Simulation summary

Cd4MgTe5 (space group I-4m2) by DFT-PBEsol -> unit cell volume 680.0 Å³, number of formula units Z 2
BiGaO₃ (space group R32) by DFT-PBE -> unit cell volume (hexagonal axes) 401.9 Å³, number of formula units Z 6, volume per atom 13.40 Å³
ordered In₀.₄Al₀.₆P₀.₄As₀.₆ (space group R3m) by DFT-PBEsol -> unit cell volume (hexagonal axes, 30 atoms) 714.7 Å³, volume per atom 23.82 Å³
CeMg₂C₂ (space group P3̄m1) by DFT-r2SCAN -> unit cell volume 75.00 Å³, number of formula units Z 1